DFT results

Within r2SCAN, MnFePtNi (space group P4mm) (remark: not the ground state) is found to have a volume of the conventional unit cell (4 atoms) of 53.68 Å³.

GaBP2 (space group P-3m1) was studied in r2SCAN, where its unit cell volume equals 116.0 Å³ and its number of atoms in the cell equals 8.

Within PBEsol, Mn3Fe3GaP (space group P-4m2) is found to have a unit-cell volume of 89.42 Å³, a number of formula units Z of 1 and a volume per atom of 11.18 Å³.

Pt6Ag3AuCu4 (space group P1) was studied in EAM (force field), where its unit-cell volume (14 atoms) equals 198.4 Å³.

beta″-MgAl3 was studied in r2SCAN, where its cell volume (4 atoms) equals 69.12 Å³.

CuMo3Te4 (space group P-1) was studied in r2SCAN, where its unit cell volume (Z = 2) equals 377.0 Å³ and its volume per atom equals 23.56 Å³.

Within r²SCAN+SOC, CaMg2Pt3 (space group P4/mmm) is found to have a cell volume (Z = 1) of 101.2 Å³.

Li3ScAs2 (space group P-3m1) was studied in r2SCAN, where its unit-cell volume equals 95.70 Å³ and its number of atoms in the cell equals 6.

Ba7BiSb2O2 (space group I4/mmm) was studied in r²SCAN+rVV10, where its volume of the unit cell (Z = 2) equals 821.0 Å³ and its volume per atom equals 34.21 Å³.

Within r2SCAN, KRbLaYTe4 (space group P2/m) is found to have a cell volume of 309.7 Å³ and a number of atoms in the cell of 8.

Zr4Ta2C5 (space group C2/m) was studied in r2SCAN, where its unit cell volume (Z = 2) equals 296.0 Å³ and its volume per atom equals 13.45 Å³.

Within r²SCAN+rVV10, K3Pt3Sb2 (space group R-3m) is found to have a unit cell volume (hexagonal axes, 24 atoms) of 616.6 Å³.

Within revTPSS, AgSn (space group P4mm) is found to have a conventional cell volume of 126.3 Å³, a number of formula units Z of 3 and a volume per atom of 21.06 Å³.

Within PBEsol, MgZnAl4Te8 (space group F-43m) is found to have a cell volume (56 atoms) of 1557 Å³.

Within r²SCAN+U, CuFeRu2O6 (space group C2/m) is found to have a volume of the unit cell (40 atoms) of 445.6 Å³.

Within r²SCAN+rVV10, Al2IrO6 (space group P42/mnm) is found to have a unit cell volume of 169.4 Å³, a number of formula units Z of 2 and a volume per atom of 9.410 Å³.

Sc6Pt4AlGa (space group C2/m) was studied in MACE-MPA-0 (machine-learned potential), where its volume of the conventional unit cell (24 atoms) equals 458.1 Å³.

Within r2SCAN, Ta3Mn8In (space group P3m1) is found to have a cell volume V (12 atoms) of 172.1 Å³.

Within r2SCAN, BaPbTi2O6 (space group I4mm) is found to have a cell volume V (Z = 2) of 260.6 Å³.

Within r2SCAN, PaMoO5 (space group C2/c) is found to have a volume of the conventional unit cell of 387.5 Å³ and a number of formula units Z of 4.

Within PBEsol, Ga5InAs6 (space group P3m1) is found to have a cell volume V of 286.3 Å³ and a number of formula units Z of 1.

ScBiS2 (space group P1) was studied in HSE06, where its unit cell volume (Z = 2) equals 204.3 Å³.

In5Ga3Te8 (space group Pm) was studied in PBEsol, where its cell volume equals 442.4 Å³ and its number of formula units Z equals 1.

TaGe (space group P63/mmc) was studied in PBE, where its unit cell volume (Z = 2) equals 88.79 Å³.

Within r2SCAN, In2Ga2As3Sb (space group Cm) is found to have a unit cell volume (16 atoms) of 435.7 Å³.

Within HSE06+D3, CaZnAsI (space group R-3m) is found to have a cell volume (hexagonal axes, 24 atoms) of 666.7 Å³.

Within PET-OMat-S (machine-learned potential), Ti2Mn2VFeAl2 (space group P-4m2) is found to have a unit cell volume (8 atoms) of 108.7 Å³ and a volume per atom of 13.59 Å³.

ZrAs2Se5 (space group P-1) was studied in r²SCAN+rVV10, where its volume of the conventional unit cell (64 atoms) equals 1679 Å³ and its volume per atom equals 26.23 Å³.

Within TPSS, Zn2SSe (space group P3m1) is found to have a cell volume of 86.19 Å³ and a number of formula units Z of 1.

Within HISS, ε-dititanium nitride is found to have a unit cell volume of 71.69 Å³ and a number of atoms in the cell of 6.

Within PBEsol, La5ScO9 (space group Cm) is found to have a cell volume V of 465.0 Å³ and a number of atoms in the cell of 30.

CdAlF6 (space group R-3) was studied in PBEsol, where its cell volume (hexagonal axes, Z = 3) equals 307.1 Å³ and its volume per atom equals 12.80 Å³.